Fr$_{2}$PI$_{3}$Br$_{2}$ (#8) | BEEF-vdW | unit-cell volume (16 atoms) 815.0 Å³
InAgGd (#189) | PBEsol | unit cell volume (9 atoms) 206.2 Å³
Zn$_{5}$NiSc$_{6}$ (#65) | PET-OMat-S (machine-learned potential) | cell volume V (24 atoms) 438.6 Å³
ZrSi$_{4}$C$_{5}$ (#160) | PET-OMAD-S (machine-learned potential) | unit-cell volume (hexagonal axes) 343.2 Å³ | number of atoms in the cell 30
Ga$_{4}$Li$_{3}$ (#160) | r2SCAN | unit cell volume (hexagonal axes, 21 atoms) 335.2 Å³
AlLaLu$_{2}$O$_{6}$ (#87) | MACE-MPA-0 (machine-learned potential) | cell volume V (20 atoms) 262.3 Å³ | volume per atom 13.12 Å³
VS$_{2}$ (#194) | r2SCAN+rVV10 | unit cell volume 209.6 Å³ | number of formula units Z 4
GaNi$_{6}$Fe$_{5}$ (#71) | r2SCAN | conventional cell volume 271.9 Å³ | number of atoms in the cell 24 | volume per atom 11.33 Å³
Ni$_{3}$Pt$_{4}$Co (#99) | PBE | volume of the unit cell 107.7 Å³ | number of formula units Z 1
AgCuZnSiTe4 (I-4) | HSE06+D3 | cell volume 430.7 Å³ | number of atoms in the cell 16 | volume per atom 26.92 Å³
Pt | PBE | unit-cell volume (4 atoms) 62.45 Å³ | volume per atom 15.61 Å³
WPbBa$_{2}$O$_{6}$ (#87) | MACE-MPA-0 (machine-learned potential) | conventional cell volume 339.6 Å³ | number of atoms in the cell 20 | volume per atom 16.98 Å³
ordered Cd$_{0.25}$Zn$_{0.75}$Te (#6) | MACE-MPA-0 (machine-learned potential) | unit cell volume 252.2 Å³ | number of atoms in the cell 8 | volume per atom 31.53 Å³
TaBa$_{2}$O$_{4}$ (#139) | PBEsol | cell volume 219.2 Å³ | number of formula units Z 2
InAgGeSe$_{4}$ (#82) | r2SCAN+rVV10 | unit cell volume (14 atoms) 364.1 Å³
AlGaSc$_{2}$O$_{6}$ (#187) | PBEsol | unit cell volume 106.0 Å³ | number of formula units Z 1